{"compound": "Sc8CO3S3", "space_group": "R-3m", "method": "r2SCAN meta-GGA", "interband ε2 (3 eV)": 4.2, "interband ε2 (5 eV)": 5.5}